First-principles data

r²SCAN run on HfRh₆Si₄ [P-6m2, No. 187] finished: elastic modulus c11 = 357 GPa, elastic modulus c12 = 153 GPa, elastic modulus c13 = 198 GPa, elastic modulus c33 = 328 GPa, elastic modulus c44 = 111 GPa
r²SCAN run on Ca₂Au₄InSi₃ [P-4m2, No. 115] finished: elastic modulus c11 = 137 GPa, elastic modulus c12 = 55.5 GPa, elastic modulus c13 = 80.2 GPa, elastic modulus c33 = 150 GPa, elastic modulus c44 = 24.6 GPa, elastic modulus c66 = 29.4 GPa
r²SCAN run on CuGaSeS [I212121] finished: elastic modulus c11 = 105 GPa, elastic modulus c12 = 62.6 GPa, elastic modulus c13 = 62.1 GPa, elastic modulus c22 = 106 GPa, elastic modulus c23 = 63.1 GPa, elastic modulus c33 = 108 GPa
r²SCAN run on Ag₂SnGeS₄ [Pmn2₁, No. 31] finished: elastic modulus c11 = 119 GPa, elastic modulus c12 = 30.8 GPa, elastic modulus c13 = 31.8 GPa, elastic modulus c22 = 58.7 GPa, elastic modulus c23 = 21.9 GPa, elastic modulus c33 = 70.5 GPa
r²SCAN run on Ca₂Pt₂In [C2/c, No. 15] finished: elastic modulus c46 = 1.2 GPa
r²SCAN run on La₆NiSn₂ [P-62m, No. 189] finished: elastic modulus c11 = 61.6 GPa, elastic modulus c12 = 26.5 GPa, elastic modulus c13 = 37.5 GPa, elastic modulus c33 = 72.2 GPa, elastic modulus c44 = 24.0 GPa
r²SCAN+rVV10 run on C₁₀H₁₅NO₂S [P2₁, No. 4] finished: elastic modulus c11 = 19.6 GPa, elastic modulus c12 = 7.1 GPa, elastic modulus c13 = 6.2 GPa, elastic modulus c22 = 17.4 GPa, elastic modulus c23 = 7.0 GPa, elastic modulus c33 = 26.3 GPa
r²SCAN run on La₂Mg₄RhAu [Amm2, No. 38] finished: elastic modulus c44 = 20.9 GPa, elastic modulus c55 = 30.7 GPa, elastic modulus c66 = 44.2 GPa